First-principles data

r²SCAN+U gives triclinic Eu₂AmMoO₆ (P1̄) a magnitude of ms(Eu) with SOC of 6.42 μ_B, a magnitude of ms(Am) with SOC of 4.89 μ_B, a magnitude of ms(Mo) with SOC of 1.21 μ_B and a spin contribution to the total magnetic moment with SOC of 20.78 μB per formula unit.
DFT (PBEsol) predicts that monoclinic Li₂CrOF₅ (Cm) has a lowest zone-center optical phonon frequency (negative if imaginary) of 96.79 1/cm.
r²SCAN+rVV10 shifted to the HSE06 gap gives Cs6CdBr8 (Fm-3m) a long-wavelength refractive index of 1.63, an electronic dielectric constant of 2.65, a refractive index n (λ = 589 nm) of 1.65, a νd of 33, an E_onset (direct absorption, α = 1/μm) of 4.62 eV and a calculated E_onset − Eg of 0.11 eV.
HSE06+SOC gives holes in Li2PtH2 (Immm) a highest power factor normalised by the relaxation time at 300 K of 1.1 ×10¹⁰ W/(m K² s), a highest power factor normalised by the relaxation time at 600 K of 4.9 ×10¹⁰ W/(m K² s) and a highest power factor normalised by the relaxation time at 900 K of 8.0 ×10¹⁰ W/(m K² s).
r2SCAN meta-GGA gives TiCoRhAl (F-43m) a net magnetic moment μ of 0.00 μ_B/atom.
r2SCAN meta-GGA predicts that monoclinic Ag₂In₂GeO₆ (C2/m) has a highest phonon frequency ω_max of 656 1/cm, a maximum ωLO(Γ) of 656 1/cm, an average phonon frequency of 324 1/cm, a θD (from mean phonon frequency) of 621 K, a widest phononic band gap of 8 1/cm and a vibrational zero-point energy of 60.2 meV/atom.
r²SCAN+rVV10 predicts that rhombohedral UOSeBr (R3m) has a formation energy from the elements of -2.11 eV atom⁻¹.
PBEsol, with independent particles gives γ-TiCu (P4/nmm) (gap: HSE06, wavelength: 248, period: 100, width: 30, height: 150) an index of refraction of the film at 248 nm of 1.92 and a film extinction coefficient at 248 nm of 2.70.